DFT results

tetragonal SrRuO4 [I4_1/amd, no. 141] by r²SCAN => average frequency weighted by the Sr partial VDOS 134 cm^-1, average frequency weighted by the Ru partial VDOS 233 cm^-1, average frequency weighted by the O partial VDOS 385 cm^-1
tetragonal TiSn2O6 [P4_2/mnm, no. 136] by r²SCAN => average frequency weighted by the Ti partial VDOS 294 cm^-1, average frequency weighted by the Sn partial VDOS 209 cm^-1, average frequency weighted by the O partial VDOS 457 cm^-1